Calculated properties

Co21Al2B6 (Fm-3m) by r2SCAN => total magnetic moment per atom 0.90 Bohr magnetons per atom
yttrium oxide iodide (P4/nmm) by PBEsol, at the ground state's structure => Ce(III) 5d level depth below EC (est.) 0.66 eV
BaSnCl4 (P4/mmm) by GAM => wavenumber of the lowest-lying optical phonon at the Brillouin zone centre (negative if imaginary) -66.56 cm-1, mean clamped-ion dielectric constant 3.631, isotropically averaged refractive index n(λ → ∞) 1.905, ne − no -0.056
Cr2Ni5Rh (Immm) by r2SCAN => real part ε1 of the complex permittivity for 633 nm light -9.3, imaginary relative permittivity (2nk) at 633 nm 26
ScAlB2O6 (R-3), holes by HSE06+SOC => maximum PF/τ at 300 K 18 ×10¹⁰ W/(m K² s), maximum PF/τ at 600 K 47 ×10¹⁰ W/(m K² s), maximum PF/τ at 900 K 59 ×10¹⁰ W/(m K² s)
silver scandium gallium selenide (Ag2ScGaSe4) (I-4) by r2SCAN+rVV10 => vibrational free energy at 50 K 24 meV per atom, vibrational free energy at 100 K 17 meV per atom, vibrational free energy at 200 K -11 meV per atom, vibrational free energy at 298 K -49 meV per atom, vibrational free energy at 600 K -211 meV per atom, vibrational free energy at 1000 K -484 meV per atom
B-type terbium pyrosilicate, (010) slab, top layer O (out of 3 O), then O, 2 O (out of 3 O) and Si by r2SCAN (remark: 4f levels left out) => energy of occupied surface states above the valence band maximum 0.37 eV, energy of the lowest unoccupied surface state below the CBM 0.42 eV, azimuthally averaged tensile surface stress 1.7 N/m
ScMgCu (P-62m) by r2SCAN => worst-axis ρ0λ 17.8 ×10⁻¹⁶ Ω m²